VN3S2Cl2 in P-1
functional: r²SCAN+SOC
VB spin splitting: 0.00 meV
linear-in-k valence-band spin-splitting parameter: 0.00 eV Å
SOC-induced conduction-band spin splitting: 0.00 meV
k-linear conduction-band spin-splitting coefficient: 0.00 eV Å

Sr3CrN4 in No. 31
functional: r²SCAN+SOC
VB spin splitting: 0.00 meV
SOC-induced conduction-band spin splitting: 0.00 meV

Ba2LaGaSe5 in P-1
functional: r²SCAN+SOC
VB spin splitting: 0.00 meV
linear-in-k valence-band spin-splitting parameter: 0.00 eV Å
SOC-induced conduction-band spin splitting: 0.00 meV
k-linear conduction-band spin-splitting coefficient: 0.00 eV Å

CaAl2S4 in Pnma
functional: r²SCAN+SOC
VB spin splitting: 0.00 meV
linear-in-k valence-band spin-splitting parameter: 0.00 eV Å
SOC-induced conduction-band spin splitting: 0.00 meV
k-linear conduction-band spin-splitting coefficient: 0.00 eV Å

C12H9Br2NO2S in No. 2
functional: r²SCAN+SOC
VB spin splitting: 0.00 meV
linear-in-k valence-band spin-splitting parameter: 0.00 eV Å
SOC-induced conduction-band spin splitting: 0.00 meV
k-linear conduction-band spin-splitting coefficient: 0.00 eV Å

clinoenstatite (MgSiO3) in P21/c
functional: r²SCAN+SOC
VB spin splitting: 0.00 meV
linear-in-k valence-band spin-splitting parameter: 0.00 eV Å
SOC-induced conduction-band spin splitting: 0.00 meV
k-linear conduction-band spin-splitting coefficient: 0.00 eV Å

K2Au2P2Se6 in No. 12
functional: r²SCAN+SOC
VB spin splitting: 0.00 meV
linear-in-k valence-band spin-splitting parameter: 0.00 eV Å
SOC-induced conduction-band spin splitting: 0.00 meV
k-linear conduction-band spin-splitting coefficient: 0.00 eV Å

Pb(SH)2 in No. 6
functional: r²SCAN+SOC
VB spin splitting: 75 meV
linear-in-k valence-band spin-splitting parameter: 1.2 eV Å
SOC-induced conduction-band spin splitting: 610 meV

BaCeCu2Cl8 in No. 147
functional: r²SCAN+SOC
VB spin splitting: 0.00 meV
linear-in-k valence-band spin-splitting parameter: 0.00 eV Å
SOC-induced conduction-band spin splitting: 0.00 meV
k-linear conduction-band spin-splitting coefficient: 0.00 eV Å

Rb3CeF7 in No. 8
functional: r²SCAN+SOC
VB spin splitting: 0.00 meV
SOC-induced conduction-band spin splitting: 1 meV

Cs2Te2 in No. 55
functional: r²SCAN+SOC
VB spin splitting: 0.00 meV
linear-in-k valence-band spin-splitting parameter: 0.00 eV Å
SOC-induced conduction-band spin splitting: 0.00 meV
k-linear conduction-band spin-splitting coefficient: 0.00 eV Å

YSF in Pnma
functional: r²SCAN+SOC
VB spin splitting: 0.00 meV
linear-in-k valence-band spin-splitting parameter: 0.00 eV Å
SOC-induced conduction-band spin splitting: 0.00 meV
k-linear conduction-band spin-splitting coefficient: 0.00 eV Å